First-principles data

crystal & symmetry & method & result \\
\hline
hexagonal Cu$_{2}$GaAlO$_{4}$ & P-6m2, No. 187 & PET-OMAD-S+D3(BJ) (machine-learned potential) & unit-cell volume 163.1 Å³; number of formula units Z 2 \\
tetragonal Sc$_{2}$GeSi$_{2}$ & P4/mbm, No. 127 & SG4 & unit-cell volume 173.9 Å³; number of formula units Z 2; volume per atom 17.39 Å³ \\
Ge3Ga2S6 & R3m & rev-vdW-DF2 & unit-cell volume (hexagonal axes, 33 atoms) 665.9 Å³; volume per atom 20.18 Å³ \\
trigonal ScAlN$_{2}$ & P3m1, No. 156 & AM05 & unit-cell volume 98.50 Å³; number of atoms in the cell 8; volume per atom 12.31 Å³ \\